Calculated properties

orthorhombic Ca1 Cu1 Se1 Te2 Y1 (space group Cmcm), conduction electrons by HSE06 + SOC → thermopower at 900 K for a doping level of 1e+18 cm⁻³ -556 μV K⁻¹, thermopower at 900 K for a doping level of 1e+19 cm⁻³ -369 μV K⁻¹, thermopower at 900 K for a doping level of 1e+20 cm⁻³ -184 μV K⁻¹, thermopower at 900 K for a doping level of 1e+21 cm⁻³ -61 μV K⁻¹
TaCrC (space group P3m1) by HSE06 hybrid DFT → mean atomic volume 11.6 Å³/atom
orthorhombic As1 O5 Sb1 (space group P2_12_12_1) by r2SCAN meta-GGA → total magnetic moment per atom 0.00 Bohr magnetons per atom
orthorhombic Co1 Sb1 Y1 (space group Pnma) by r2SCAN meta-GGA → site-averaged Co spin moment (incl. induced contributions) 0.99 μ_B